- Y2Ge3S3Br3 (space group P-31m): r2SCAN net magnetic moment 0.00 μB per formula unit
- cesium germanium triiodide (space group Pmn21, orthorhombic): r2SCAN+rVV10 net magnetic moment 0.00 μB per formula unit
- RhO(OH) (space group Pna21): r2SCAN+D4 net magnetic moment 0.00 μB per formula unit
- MgW2O6 (space group Pmn21, orthorhombic): r2SCAN+U net magnetic moment 0.00 μB per formula unit
- K2OsO2F4 (space group I4/mmm, tetragonal): r2SCAN+rVV10 net magnetic moment 0.00 μB per formula unit
- Fe2PtNi (space group R-3m, rhombohedral): PW91 (remark: another spin order may be lower) net magnetic moment 6.37 μB per formula unit
- iron(II) carbodiimide (space group P63/mmc, hexagonal): vdW-DF-cx (remark: not the ground state) net magnetic moment 3.93 μB per formula unit
- Hf2MnFe3 (space group R-3m, rhombohedral): BEEF-vdW net magnetic moment 5.66 μB per formula unit
- PtPdFe3 (space group I4mm, tetragonal): r2SCAN (remark: another spin order may be lower) net magnetic moment 9.28 μB per formula unit
- MnTe (space group F-43m): r2SCANh net magnetic moment 0.00 μB per formula unit
- CoFe (space group Pmm2, orthorhombic): rSCAN (remark: another spin order may be lower) net magnetic moment 4.62 μB per formula unit
- Ce2Pt3Si5 (space group Ibam, orthorhombic): r2SCAN net magnetic moment 0.00 μB per formula unit
- Li7FeO5F (space group P1, triclinic): r2SCAN+U net magnetic moment 0.00 μB per formula unit
- lithium disilicate (space group Imm2, orthorhombic): r2SCAN net magnetic moment 0.00 μB per formula unit
- K2CdUTe4 (space group P2/m, monoclinic): r2SCAN+rVV10 net magnetic moment 2.0 μB per formula unit
- HfBeSi (space group P-6m2, hexagonal): r2SCAN+rVV10 net magnetic moment 0.00 μB per formula unit
- Cs2Os2O9 (space group P1, triclinic): r2SCAN net magnetic moment 0.00 μB per formula unit
- MnNi6Mg (space group P-6m2, hexagonal): r2SCAN (remark: another spin order may be lower) net magnetic moment 7.09 μB per formula unit
- bismuth(III) telluride (space group C2/m, monoclinic): r2SCAN+rVV10 net magnetic moment 0.00 μB per formula unit
- Bi2MoO6 (space group Aea2, orthorhombic): r2SCAN+rVV10 net magnetic moment 0.00 μB per formula unit
- K2Ce2HfS6 (space group C2/m, monoclinic): r2SCAN+rVV10 net magnetic moment 2.00 μB per formula unit
- MgMoBr6 (space group R-3): TM (remark: another spin order may be lower) net magnetic moment 2.0 μB per formula unit
- V4Sb7Se17 (space group P1, triclinic): r2SCAN+D4 (remark: the magnetic order is undecided) net magnetic moment 6.97 μB per formula unit
- DyCrTeO6 (space group P-31c, trigonal): r2SCAN+U (remark: 4f moments left out) net magnetic moment 0.00 μB per formula unit
- Ge2TeBr2 (space group R-3m): rev-vdW-DF2 net magnetic moment 0.00 μB per formula unit
- Mg3Ru2Ag (space group P4/mmm): BEEF-vdW (remark: another spin order may be lower) net magnetic moment 1.55 μB per formula unit
- Rb2ZrTi2O7 (space group P21/m, monoclinic): r2SCAN net magnetic moment 0.00 μB per formula unit
- K2LiPb6 (space group P-3m1, trigonal): r2SCAN net magnetic moment 0.00 μB per formula unit
- Ti3Se2S4 (space group C2/m): r2SCAN+D4 net magnetic moment 0.00 μB per formula unit
- ScZrTi6N8 (space group Fm-3m, cubic): r2SCAN net magnetic moment 0.00 μB per formula unit
- Ba4Te3 (space group I-43d): r2SCAN net magnetic moment 1.97 μB per formula unit
- RaCu4Se3 (space group Cmcm, orthorhombic): r2SCAN net magnetic moment 0.00 μB per formula unit